Simulation summary

Crystal	Symmetry	Method	Result
monoclinic chromium(III) chloride	-	r2SCAN+U+rVV10	shortest Cr–Cl distance 2.35 Å
Sc3Zn4Ge4	C2/m, No. 12	r2SCAN meta-GGA	shortest Zn–Ge distance 2.38 Å; shortest Sc–Zn distance 2.88 Å; shortest Sc–Ge distance 2.93 Å
Na4UTe5	I4/m	r2SCAN+rVV10	shortest U–Te distance 2.95 Å; shortest Na–Te distance 3.13 Å
cobalt sesquisulfide	P2_1/m, No. 11	r2SCAN meta-GGA	shortest Co–S distance 2.19 Å
KFeSeS	C2, No. 5	r2SCAN+rVV10	shortest Fe–S distance 2.22 Å; shortest Fe–Se distance 2.35 Å; shortest K–Se distance 3.31 Å; shortest K–S distance 3.36 Å
BaAg2SnSb2	P-3m1, No. 164	r2SCAN+rVV10	shortest Ag–Sb distance 2.84 Å; shortest Ag–Sn distance 3.16 Å; shortest Ba–Sb distance 3.52 Å
Sr2ZnSnSe5	Cmc2_1, No. 36	r2SCAN+rVV10	shortest Zn–Se distance 2.36 Å; shortest Sn–Se distance 2.63 Å; shortest Sr–Se distance 3.04 Å
Ca3Mg8Zn3	Immm	r2SCAN meta-GGA	shortest Mg–Zn distance 2.74 Å; shortest Ca–Zn distance 3.13 Å; shortest Ca–Mg distance 3.39 Å
Sc6Rh2Al	Immm, No. 71	r2SCAN meta-GGA	shortest Sc–Rh distance 2.54 Å; shortest Sc–Al distance 2.90 Å
Sc2FeAgC	P4/mmm, No. 123	r2SCAN meta-GGA	shortest Fe–C distance 1.85 Å; shortest Sc–C distance 2.30 Å; shortest Sc–Ag distance 2.96 Å
K2Cd2Te2S	C2/m	r2SCAN+rVV10	shortest Cd–S distance 2.48 Å; shortest Cd–Te distance 2.85 Å; shortest K–S distance 3.13 Å
Y4RuCu2Zn	R-3m, No. 166	r2SCAN meta-GGA	shortest Y–Ru distance 2.89 Å; shortest Y–Cu distance 2.96 Å; shortest Y–Zn distance 3.05 Å
Li2ErSbS4	P2/m, No. 10	r2SCAN meta-GGA	shortest Li–S distance 2.70 Å; shortest Er–S distance 2.71 Å; shortest Sb–S distance 2.73 Å
ScVTe2O8	P2_1/c, No. 14	r2SCAN+rVV10	shortest V–O distance 1.62 Å; shortest Te–O distance 1.86 Å; shortest Sc–O distance 2.00 Å
Sr2Rh4Sb3	Cmce, No. 64	r2SCAN meta-GGA	shortest Rh–Sb distance 2.61 Å; shortest Sr–Rh distance 2.98 Å
BaUCl6	R-3, No. 148	r2SCAN+U	shortest U–Cl distance 2.64 Å; shortest Ba–Cl distance 3.09 Å
AuAlSe2	I-42m, No. 121	r2SCAN+rVV10	shortest Au–Se distance 2.40 Å; shortest Al–Se distance 2.48 Å
EuSn5I12	C2/m, No. 12	r2SCAN+rVV10	shortest Sn–I distance 3.18 Å; shortest Eu–I distance 3.22 Å
CsRbNpBr6	P-31c, No. 163	r2SCAN+U	shortest Np–Br distance 2.78 Å; shortest Rb–Br distance 3.50 Å; shortest Cs–Br distance 3.65 Å
Fr4KLiGa2F12	R-3m, No. 166	r2SCAN meta-GGA	shortest Ga–F distance 1.88 Å; shortest Li–F distance 2.03 Å; shortest K–F distance 2.60 Å; shortest Fr–F distance 3.19 Å
Fe2TaIn	Fm-3m, No. 225	r2SCAN meta-GGA	shortest Fe–In distance 2.69 Å; shortest Fe–Ta distance 2.69 Å
LaZrTiIr2	I-4m2, No. 119	r2SCAN meta-GGA	shortest Ti–Ir distance 2.63 Å; shortest Zr–Ir distance 2.63 Å; shortest La–Ir distance 3.40 Å
Ba3Rh2ZrO9	P6_3/mmc, No. 194	r2SCAN meta-GGA	shortest Rh–O distance 1.99 Å; shortest Zr–O distance 2.08 Å; shortest Ba–O distance 2.89 Å
CoBrF	C2/m, No. 12	r2SCAN+U+rVV10	shortest Co–F distance 2.04 Å; shortest Co–Br distance 2.53 Å